Computed values

HSE06 hybrid DFT gives ScCl$_{3}$·6H$_{2}$O in P2$_{1}$/c, No. 14 a theoretical band gap of 6.21 eV. HSE06 hybrid DFT gives Al$_{5}$CuS$_{8}$ thiospinel a theoretical band gap of 2.49 eV. SOGGA predicts that TiMgF$_{6}$ in Fm$\bar{3}$m, No. 225 has a theoretical band gap of 4.66 eV. r2SCAN meta-GGA predicts that ZnCo$_{8}$Y$_{3}$ in R3m, No. 160 has a theoretical band gap of 0.00 eV. r2SCAN meta-GGA gives AuNi$_{2}$Mg$_{2}$Sc$_{5}$ in P4/mbm, No. 127 a theoretical band gap of 0.00 eV. HSE06 hybrid DFT gives YWO4 in Cmmm a theoretical band gap of 2.07 eV. HSE06 hybrid DFT predicts that PbSrGe$_{2}$O$_{6}$ in Fm$\bar{3}$m, No. 225 has a theoretical band gap of 1.25 eV. HSE06 hybrid DFT gives ordered Ta$_{1.5}$Nb$_{0.5}$Ni in Amm2, No. 38 a theoretical band gap of 0.00 eV.